r2SCAN meta-GGA run on monoclinic Mg2N6Ta3Zr (space group No. 12) finished: unit cell volume = 255.6 Å³, number of atoms in the cell = 24
r2SCAN meta-GGA run on tetragonal F2OScTl (space group No. 123) finished: conventional cell volume = 73.35 Å³, number of formula units Z = 1